Simulation summary

PBEsol+DMFT predicts that La<sub>3</sub>Ru<sub>2</sub>Ge<sub>3</sub> (C2/m) (biaxially strained by +2% in the (010) plane) has a Sommerfeld constant of 10.264 mJ/(mol K²).
DFT-r2SCAN predicts that SrYNi<sub>2</sub>As<sub>2</sub> (P-3m1) has an energy above hull (E<sub>hull</sub>) of 9 meV per atom, an atomization energy per atom of 4.53 eV/atom, a N(E<sub>F</sub>) of 0.28 per eV per atom, a γ<sub>band</sub> of 3.96 mJ/(mol K²) and a density of 6.21 g/cm³.
DFT-r2SCAN predicts that Ca<sub>2</sub>Pt<sub>2</sub>In<sub>3</sub>Ga (Cm) has an energy above hull (E<sub>hull</sub>) of 10 meV per atom, an atomization energy per atom of 4.02 eV/atom, a N(E<sub>F</sub>) of 0.39 per eV per atom, a γ<sub>band</sub> of 7.44 mJ/(mol K²), a density of 8.44 g/cm³ and a formation energy per atom including spin-orbit coupling of -0.809 eV/atom.
r²SCAN, harmonic gives UFeZn<sub>2</sub> (P2<sub>1</sub>/m) an ω<sub>upper</sub>/ω<sub>lower</sub> of the lowest phonon gap (r2SCAN, 1 if none) of 1.04, a ZPVE (r²SCAN) of 29.6 meV per atom and a r2SCAN vibrational entropy at 298 K of 138.8 J/(mol K).
DFT-r2SCAN predicts that LaAg<sub>4</sub>Si<sub>2</sub> (Cmmm) has an energy above hull (E<sub>hull</sub>) of 37 meV per atom, an atomization energy per atom of 3.85 eV/atom, a N(E<sub>F</sub>) of 0.34 per eV per atom, a γ<sub>band</sub> of 5.60 mJ/(mol K²) and a density of 7.78 g/cm³.
r²SCAN+rVV10 gives Mn<sub>3</sub>SbTe<sub>3</sub> (P6<sub>3</sub>/m) an energy above hull (E<sub>hull</sub>) of 127 meV per atom, an atomization energy per atom of 3.32 eV/atom, a N(E<sub>F</sub>) of 0.34 per eV per atom, a γ<sub>band</sub> of 5.53 mJ/(mol K²), a density of 5.91 g/cm³ and a formation energy per atom including spin-orbit coupling of -0.356 eV/atom.
r²SCAN+U+rVV10 predicts that TlSrFe<sub>2</sub>Cl<sub>8</sub> (C2/m) has an energy above hull (E<sub>hull</sub>) of 108 meV per atom, a N(E<sub>F</sub>) of 0.70 per eV per atom, a γ<sub>band</sub> of 19.9 mJ/(mol K²), a density of 3.24 g/cm³ and a formation energy per atom including spin-orbit coupling of -1.454 eV/atom.
r²SCAN+rVV10 gives Mg(H<sub>2</sub>SO<sub>4</sub>)<sub>2</sub>(HSO<sub>4</sub>)<sub>2</sub> (P2<sub>1</sub>/c) a vibrational entropy at 50 K of 43 J/(mol K), a vibrational entropy at 100 K of 122 J/(mol K), a vibrational entropy at 200 K of 267 J/(mol K), a vibrational entropy at 298 K of 389 J/(mol K), a vibrational entropy at 600 K of 691 J/(mol K) and a vibrational entropy at 1000 K of 972 J/(mol K).
DFT-r2SCAN gives Sr<sub>2</sub>Ni<sub>3</sub>RhSn<sub>4</sub> (P-4m2) an energy above hull (E<sub>hull</sub>) of 31 meV per atom, an atomization energy per atom of 4.07 eV/atom, a N(E<sub>F</sub>) of 0.64 per eV per atom, a γ<sub>band</sub> of 15.1 mJ/(mol K²), a density of 7.33 g/cm³ and a formation energy per atom including spin-orbit coupling of -0.462 eV/atom.
PBEsol+DMFT gives La<sub>2</sub>Rh<sub>3</sub>Ni (R-3m) a Sommerfeld constant of 10.596 mJ/(mol K²).
PBEsol+DMFT gives ordered Pd<sub>2</sub>Ge<sub>0.5</sub>Si<sub>0.5</sub> (P4/mmm) a Sommerfeld constant of 2.517 mJ/(mol K²).
DFT-r2SCAN predicts that BaB<sub>4</sub>S<sub>7</sub> (Pmn2<sub>1</sub>) has a molar heat capacity at constant volume at 50 K of 34 J/(mol K), a molar heat capacity at constant volume at 100 K of 90 J/(mol K), a molar heat capacity at constant volume at 200 K of 174 J/(mol K), a molar heat capacity at constant volume at 298 K of 222 J/(mol K), a molar heat capacity at constant volume at 600 K of 275 J/(mol K) and a molar heat capacity at constant volume at 1000 K of 290 J/(mol K).
PBEsol+DMFT gives dicobalt carbide (Co2C) (Pbcn) (using the Co<sub>2</sub>N cell parameters) a Sommerfeld constant of 11.004 mJ/(mol K²).
PET-OMat, harmonic, at constant volume, on a structure that the potential relaxed and DFT didn't predicts that YCoHfN<sub>3</sub> (Pnma) has a harmonic vibrational heat capacity at T = 298 K using a machine-learning force field (MLFF) of 118.2 J/(mol K).
DFT-r2SCAN predicts that Sc<sub>3</sub>CuIn<sub>2</sub> (P4/mmm) has an energy above hull (E<sub>hull</sub>) of 22 meV per atom, an atomization energy per atom of 3.92 eV/atom, a N(E<sub>F</sub>) of 0.55 per eV per atom, a γ<sub>band</sub> of 7.80 mJ/(mol K²) and a density of 5.76 g/cm³.
r²SCAN+rVV10 predicts that SrTeS3 (#33) has a vibrational entropy at 50 K of 28.0 J/(mol K), a vibrational entropy at 100 K of 71.5 J/(mol K), a vibrational entropy at 200 K of 137.5 J/(mol K), a vibrational entropy at 298 K of 182.5 J/(mol K), a vibrational entropy at 600 K of 266.5 J/(mol K) and a vibrational entropy at 1000 K of 329.5 J/(mol K).